Computed values

Within EAM (force field), Co6Ag2FeNi (Amm2) is found to have a unit cell volume of 249.6 Å³ and a number of formula units Z of 2.

Within PBEsol, NaAlH4 (Cmcm) is found to have a unit cell volume (24 atoms) of 306.6 Å³ and a volume per atom of 12.77 Å³.

Within MACE-MPA-0 (machine-learned potential), ordered Cd0.5Zn0.5O (P3m1) is found to have a unit cell volume of 58.34 Å³ and a number of atoms in the cell of 4.

Within r2SCAN+D3, CsCl-type CsAu is found to have a unit cell volume (2 atoms) of 75.02 Å³ and a volume per atom of 37.51 Å³.

Within r2SCAN+rVV10, Ga3Ge2As3H4Cl4 (P3m1) is found to have a unit cell volume of 343.7 Å³ and a number of atoms in the cell of 16.

Within PBEsol, NaAgGa2Te4 (I-4) is found to have a unit cell volume (16 atoms) of 506.4 Å³.

Within PET-OMat-S (machine-learned potential), VRh2Ir (Ama2) is found to have a unit cell volume of 221.0 Å³ and a number of atoms in the cell of 16.

Within r2SCAN, W2NiB2 (Immm) is found to have a unit cell volume (Z = 2) of 102.3 Å³.

Ca2TiSnO6 (P4/mmm) was studied in MACE-MPA-0 (machine-learned potential), where its unit cell volume (Z = 1) equals 125.8 Å³.

Within r2SCAN+rVV10, HfTa2Se6 (C2/m) is found to have a unit cell volume (Z = 2) of 414.7 Å³ and a volume per atom of 23.04 Å³.

Within PET-MAD-S 1.6 (machine-learned potential), Y4Ir2Pd (R-3m) is found to have a unit cell volume (hexagonal axes, Z = 3) of 479.8 Å³ and a volume per atom of 22.85 Å³.

WTiSn2Se8 (C2/m) was studied in PET-OMAD-S (machine-learned potential), where its unit cell volume (Z = 2) equals 587.4 Å³.

Zn2SeS (Pmn21) was studied in PET-OMat-S+D3(BJ) (machine-learned potential), where its unit cell volume equals 168.3 Å³ and its number of formula units Z equals 2.

Within r2SCAN, SrCu2Si2 (I4/mmm) is found to have a unit cell volume (10 atoms) of 172.3 Å³.

Within r2SCAN, Ge2Te3 (C2/c) is found to have a unit cell volume (Z = 8) of 1449 Å³.

Within PBEsol+U, ordered CoPSe0.75S0.25 (R3) is found to have a unit cell volume (hexagonal axes, 36 atoms) of 497.0 Å³ and a volume per atom of 13.80 Å³.

Sc2Cu2Sn (Cmmm) was studied in PBEsol, where its unit cell volume (Z = 2) equals 176.9 Å³.

rock-salt NbC (Fm-3m) was studied in r2SCAN, where its unit cell volume equals 90.08 Å³ and its number of formula units Z equals 4.

Within HSE06, ScSb3Ga4O12 (P2) is found to have a unit cell volume (20 atoms) of 261.6 Å³.

Within r2SCAN, MnPd2Li (Fm-3m) is found to have a unit cell volume of 228.2 Å³ and a number of formula units Z of 4.

Within SevenNet-0 (machine-learned potential), K2NaP (P63mc) is found to have a unit cell volume (8 atoms) of 259.8 Å³.

InAlS2 (C2/c) was studied in PET-OMAD-S (machine-learned potential), where its unit cell volume equals 370.9 Å³ and its number of formula units Z equals 4.

CsYSe2 (P63/mmc) was studied in r2SCAN+rVV10, where its unit cell volume (8 atoms) equals 255.1 Å³ and its volume per atom equals 31.89 Å³.

Within vdW-DF-C09, TaNbO5 (Pm) is found to have a unit cell volume (Z = 1) of 96.98 Å³.